crystal, space group, theory, "in-plane effective electron mass m*_e,∥ [m0]", m_e* (DOS) [m0], CB effective density of states at 300 K [per cm³], gap to the next-higher conduction band [eV], effective mass of a hole (m*_h) [m0], hole mass m_h along the layers [m0]
Pd2SnO6, C2/m, r2SCAN+rVV10, 1.2, 2.1, 7.7e+19, 0.08, 2.9, 2.2